Calculated properties

According to HSE06 with spin–orbit coupling, electrons in CdZn2Se3 (space group Cc) has a maximum power factor divided by relaxation time at room temperature of 1.4 ×10¹⁰ W/(m K² s), a maximum power factor divided by relaxation time at 600 K of 3.9 ×10¹⁰ W/(m K² s) and a maximum power factor divided by relaxation time at 900 K of 7.0 ×10¹⁰ W/(m K² s).
At the r²SCAN with spin–orbit coupling level, holes in 2H-copper(I) aluminate shows a maximum power factor divided by relaxation time at room temperature of 64 ×10¹⁰ W/(m K² s), a maximum power factor divided by relaxation time at 600 K of 91 ×10¹⁰ W/(m K² s) and a maximum power factor divided by relaxation time at 900 K of 100 ×10¹⁰ W/(m K² s).
According to HSE06 with spin–orbit coupling, holes in Cd4TeSe3 (space group P-43m) has a maximum power factor divided by relaxation time at room temperature of 6.2 ×10¹⁰ W/(m K² s), a maximum power factor divided by relaxation time at 600 K of 19 ×10¹⁰ W/(m K² s) and a maximum power factor divided by relaxation time at 900 K of 38 ×10¹⁰ W/(m K² s).
According to r²SCAN with spin–orbit coupling, holes in Na3VO3S (space group R3c) (remark: The holes are so heavy that they may hop rather than move in bands, which the calculation assumes) has a maximum power factor divided by relaxation time at room temperature of 16 ×10¹⁰ W/(m K² s), a maximum power factor divided by relaxation time at 600 K of 15 ×10¹⁰ W/(m K² s) and a maximum power factor divided by relaxation time at 900 K of 13 ×10¹⁰ W/(m K² s).
According to r²SCAN with spin–orbit coupling, holes in InGa7O12 (space group P-1) has a maximum power factor divided by relaxation time at room temperature of 13 ×10¹⁰ W/(m K² s), a maximum power factor divided by relaxation time at 600 K of 16 ×10¹⁰ W/(m K² s) and a maximum power factor divided by relaxation time at 900 K of 17 ×10¹⁰ W/(m K² s).
At the r²SCAN with spin–orbit coupling level, holes in MgBe2Te3 (space group Cc) shows a maximum power factor divided by relaxation time at room temperature of 6.2 ×10¹⁰ W/(m K² s), a maximum power factor divided by relaxation time at 600 K of 18 ×10¹⁰ W/(m K² s) and a maximum power factor divided by relaxation time at 900 K of 32 ×10¹⁰ W/(m K² s).
According to r²SCAN with spin–orbit coupling, holes in bismuth trioxide (space group Pbcn) has a maximum power factor divided by relaxation time at room temperature of 12 ×10¹⁰ W/(m K² s) and a maximum power factor divided by relaxation time at 600 K of 22 ×10¹⁰ W/(m K² s).
At the HSE06 with spin–orbit coupling level, holes in ZnAlPS (space group R3m) shows a maximum power factor divided by relaxation time at room temperature of 11 ×10¹⁰ W/(m K² s), a maximum power factor divided by relaxation time at 600 K of 31 ×10¹⁰ W/(m K² s) and a maximum power factor divided by relaxation time at 900 K of 55 ×10¹⁰ W/(m K² s).
At the HSE06 with spin–orbit coupling level, electrons in CaLaNS (space group R3m) shows a maximum power factor divided by relaxation time at room temperature of 14 ×10¹⁰ W/(m K² s), a maximum power factor divided by relaxation time at 600 K of 39 ×10¹⁰ W/(m K² s) and a maximum power factor divided by relaxation time at 900 K of 67 ×10¹⁰ W/(m K² s).
At the r²SCAN with spin–orbit coupling level, holes in BaSr2S3 (space group P-3m1) shows a maximum power factor divided by relaxation time at room temperature with a Seebeck coefficient magnitude of at least 100 μV/K of 12 ×10¹⁰ W/(m K² s).
According to HSE06 with spin–orbit coupling, holes in magnesium orthotellurate (space group R-3) (remark: The holes are so heavy that they may hop rather than move in bands, which the calculation assumes) has a maximum power factor divided by relaxation time at room temperature of 15 ×10¹⁰ W/(m K² s), a maximum power factor divided by relaxation time at 600 K of 19 ×10¹⁰ W/(m K² s) and a maximum power factor divided by relaxation time at 900 K of 19 ×10¹⁰ W/(m K² s).
At the r²SCAN with spin–orbit coupling level, holes in BaSrAs2 (space group P-62m) (remark: The undoped crystal's own electrons and holes change the coefficient by 10 μV/K or more up to 10¹⁸ per cm³ at 600 K and up to 10¹⁹ at 900 K, and the second set's often at heavier doping and lower temperature too. Those values, of which some even have their sign reversed, hang on the gap, and on giving electrons and holes the same relaxation time. r2SCAN usually makes a gap too narrow. HSE06 gives these bands a gap of 0.82 eV) shows a maximum power factor divided by relaxation time at room temperature with a Seebeck coefficient magnitude of at least 100 μV/K of 3.5 ×10¹⁰ W/(m K² s).
According to r²SCAN with spin–orbit coupling, holes in arsenic(III) selenide (space group P-1) has a maximum power factor divided by relaxation time at room temperature of 5.0 ×10¹⁰ W/(m K² s), a maximum power factor divided by relaxation time at 600 K of 11 ×10¹⁰ W/(m K² s) and a maximum power factor divided by relaxation time at 900 K of 14 ×10¹⁰ W/(m K² s).
According to HSE06 with spin–orbit coupling, holes in HfBe5 (space group P6/mmm) has a maximum power factor divided by relaxation time at room temperature of 3.0 ×10¹⁰ W/(m K² s), a maximum power factor divided by relaxation time at 600 K of 9.1 ×10¹⁰ W/(m K² s) and a maximum power factor divided by relaxation time at 900 K of 15 ×10¹⁰ W/(m K² s).
At the HSE06 with spin–orbit coupling level, holes in MgPSeS2 (space group C2/m) shows a maximum power factor divided by relaxation time at room temperature of 14 ×10¹⁰ W/(m K² s), a maximum power factor divided by relaxation time at 600 K of 27 ×10¹⁰ W/(m K² s) and a maximum power factor divided by relaxation time at 900 K of 38 ×10¹⁰ W/(m K² s).
At the r²SCAN with spin–orbit coupling level, electrons in CsCeCuS3 (space group Cmcm) (remark: The undoped crystal's own electrons and holes change the coefficient by 10 μV/K or more up to 10¹⁹ per cm³ at 600 K and up to 10²⁰ at 900 K, and the second set's often at heavier doping and lower temperature too. Those values, of which some even have their sign reversed, hang on the gap, and on giving electrons and holes the same relaxation time. r2SCAN usually makes a gap too narrow; The electrons are so heavy that they may hop rather than move in bands, which the calculation assumes) shows a maximum power factor divided by relaxation time at room temperature of 3.5 ×10¹⁰ W/(m K² s) and a maximum power factor divided by relaxation time at 600 K of 4.0 ×10¹⁰ W/(m K² s).
According to HSE06 with spin–orbit coupling, electrons in indium(II) sulfide (space group R-3m) has a maximum power factor divided by relaxation time at 600 K with a Seebeck coefficient magnitude of at least 100 μV/K of 4.7 ×10¹⁰ W/(m K² s) and a maximum power factor divided by relaxation time at 900 K with a Seebeck coefficient magnitude of at least 100 μV/K of 10 ×10¹⁰ W/(m K² s).
According to r²SCAN with spin–orbit coupling, electrons in Cu4Al (space group P213) (remark: The undoped crystal's own electrons and holes change the coefficient by 10 μV/K or more up to 10²¹ per cm³ at 300 K, up to 10²¹ at 600 K and up to 10²¹ at 900 K, and the second set's often at heavier doping and lower temperature too. Those values, of which some even have their sign reversed, hang on the overlap, and on giving electrons and holes the same relaxation time. r2SCAN can close a real gap. HSE06 gives these bands no gap) has a maximum power factor divided by relaxation time at 900 K of 0.0015 ×10¹⁰ W/(m K² s).
At the r²SCAN with spin–orbit coupling level, electrons in TlSe-type InGaTe2 (space group I4/mcm) (remark: The undoped crystal's own electrons and holes change the coefficient by 10 μV/K or more up to 10²⁰ per cm³ at 300 K, up to 10²⁰ at 600 K and up to 10²⁰ at 900 K, and the second set's often at heavier doping and lower temperature too. Those values hang on the overlap, and on giving electrons and holes the same relaxation time. r2SCAN can close a real gap. HSE06 gives these bands a gap of 0.05 eV) shows a maximum power factor divided by relaxation time at 600 K with a Seebeck coefficient magnitude of at least 100 μV/K of 25 ×10¹⁰ W/(m K² s).
According to HSE06 with spin–orbit coupling, holes in SnP3O9 (space group P312) (remark: The holes are so heavy that they may hop rather than move in bands, which the calculation assumes) has a maximum power factor divided by relaxation time at room temperature of 0.65 ×10¹⁰ W/(m K² s), a maximum power factor divided by relaxation time at 600 K of 0.33 ×10¹⁰ W/(m K² s) and a maximum power factor divided by relaxation time at 900 K of 0.22 ×10¹⁰ W/(m K² s).
At the HSE06 with spin–orbit coupling level, electrons in BaY2Si3O10 (space group P21/m) shows a maximum power factor divided by relaxation time at room temperature of 2.7 ×10¹⁰ W/(m K² s), a maximum power factor divided by relaxation time at 600 K of 7.9 ×10¹⁰ W/(m K² s) and a maximum power factor divided by relaxation time at 900 K of 13 ×10¹⁰ W/(m K² s).
At the r²SCAN with spin–orbit coupling level, electrons in CaGaSn (space group P63/mmc) (remark: The undoped crystal's own electrons and holes change the coefficient by 10 μV/K or more up to 10²¹ per cm³ at 300 K, up to 10²¹ at 600 K and up to 10²¹ at 900 K, and the second set's often at heavier doping and lower temperature too. Those values hang on the overlap, and on giving electrons and holes the same relaxation time. r2SCAN can close a real gap. HSE06 gives these bands no gap) shows a maximum power factor divided by relaxation time at 600 K of 14 ×10¹⁰ W/(m K² s) and a maximum power factor divided by relaxation time at 900 K of 28 ×10¹⁰ W/(m K² s).
According to HSE06 with spin–orbit coupling, electrons in Au3SbS3 (space group R3c) has a maximum power factor divided by relaxation time at room temperature of 12 ×10¹⁰ W/(m K² s), a maximum power factor divided by relaxation time at 600 K of 29 ×10¹⁰ W/(m K² s) and a maximum power factor divided by relaxation time at 900 K of 41 ×10¹⁰ W/(m K² s).
According to HSE06, electrons in KPrS2 (space group R-3m) has a maximum power factor divided by relaxation time at room temperature of 12 ×10¹⁰ W/(m K² s), a maximum power factor divided by relaxation time at 600 K of 33 ×10¹⁰ W/(m K² s) and a maximum power factor divided by relaxation time at 900 K of 59 ×10¹⁰ W/(m K² s).